| Formula | Symmetry | Case | Functional | Result |
|---|---|---|---|---|
| monoclinic SiAs | - | at 300 kelvin | r²SCAN+rVV10 | lattice thermal conductivity 26 W/(m K); isotopically pure lattice thermal conductivity 26 W/(m K); lattice thermal conductivity in 100 nm grains 10 W/(m K); lattice thermal diffusivity 17 mm²/s; isochoric heat capacity 1.56 MJ/(m³ K); heat capacity weighted anharmonic linewidth percent of frequency 0.36 |
| ZrCl4 | P2/c, no. 13 | at 300 kelvin | r²SCAN+rVV10 | lattice thermal conductivity (a) 0.50 W/(m K); lattice thermal conductivity (b) 0.51 W/(m K); lattice thermal conductivity (c) 1.0 W/(m K) |
| skippenite (Bi2TeSe2) | R-3m, no. 166 | at 600 kelvin | r²SCAN+rVV10 | lattice thermal conductivity (a) 1.1 W/(m K); lattice thermal conductivity (b) 1.1 W/(m K) |
| SrGa4O7 | C2/c | at 300 K | r²SCAN | lattice thermal conductivity (a) 4.4 W/(m K); lattice thermal conductivity (b) 3.8 W/(m K); lattice thermal conductivity (c) 6.3 W/(m K) |
| Ba2PdZrO6 | Fm-3m, no. 225 | at 300 kelvin | r²SCAN | lattice thermal conductivity 8.8 W/(m K); isotopically pure lattice thermal conductivity 8.9 W/(m K); lattice thermal conductivity in 100 nm grains 5.6 W/(m K); lattice thermal diffusivity 3.6 mm²/s; isochoric heat capacity 2.46 MJ/(m³ K); heat capacity weighted anharmonic linewidth percent of frequency 1.6 |
| dolomite CaMg(CO3)2 | - | at 600 kelvin | r²SCAN | lattice thermal conductivity (a) 3.7 W/(m K); lattice thermal conductivity (b) 3.7 W/(m K); lattice thermal conductivity (c) 3.0 W/(m K) |
| In2TeSe2 | I41md | at 300 K | r²SCAN+rVV10 | lattice thermal conductivity (a) 1.3 W/(m K); lattice thermal conductivity (b) 1.3 W/(m K); lattice thermal conductivity (c) 1.2 W/(m K) |
| Sr3MnN3 | Cmcm, no. 63 | at 600 kelvin | r²SCAN | lattice thermal conductivity 2.0 W/(m K); isotopically pure lattice thermal conductivity 2.0 W/(m K); lattice thermal conductivity in 100 nm grains 1.6 W/(m K); lattice thermal diffusivity 0.92 mm²/s; isochoric heat capacity 2.20 MJ/(m³ K); heat capacity weighted anharmonic linewidth percent of frequency 5.3 |
| SrWN3 | P1, no. 1 | at 300 kelvin | r²SCAN | lattice thermal conductivity (a) 9.4 W/(m K); lattice thermal conductivity (b) 5.3 W/(m K); lattice thermal conductivity (c) 5.2 W/(m K) |
| V2O3(SeO4)2 | C2/c | at 300 K | r²SCAN | lattice thermal conductivity 2.7 W/(m K); isotopically pure lattice thermal conductivity 2.7 W/(m K); lattice thermal conductivity in 100 nm grains 2.1 W/(m K); lattice thermal diffusivity 1.2 mm²/s; isochoric heat capacity 2.25 MJ/(m³ K); heat capacity weighted anharmonic linewidth percent of frequency 2.3 |
| BaP8 | P-1, no. 2 | at 600 kelvin | r²SCAN | lattice thermal conductivity (a) 1.5 W/(m K); lattice thermal conductivity (b) 1.6 W/(m K); lattice thermal conductivity (c) 1.9 W/(m K) |
| Pr4Si3S12 | R3c | at 600 K | r²SCAN | lattice thermal conductivity 0.42 W/(m K); isotopically pure lattice thermal conductivity 0.42 W/(m K); lattice thermal conductivity in 100 nm grains 0.42 W/(m K); lattice thermal diffusivity 0.24 mm²/s; isochoric heat capacity 1.76 MJ/(m³ K); heat capacity weighted anharmonic linewidth percent of frequency 7.1 |
| Y3ScS6 | P2_1/m, no. 11 | at 600 kelvin | r²SCAN | lattice thermal conductivity 1.8 W/(m K); isotopically pure lattice thermal conductivity 1.8 W/(m K); lattice thermal conductivity in 100 nm grains 1.5 W/(m K); lattice thermal diffusivity 1.0 mm²/s; isochoric heat capacity 1.82 MJ/(m³ K); heat capacity weighted anharmonic linewidth percent of frequency 3.7 |
| Gd2Ge2O7 | P4_12_12, no. 92 | at 600 kelvin | r²SCAN | lattice thermal conductivity (a) 1.8 W/(m K); lattice thermal conductivity (b) 1.8 W/(m K); lattice thermal conductivity (c) 2.1 W/(m K) |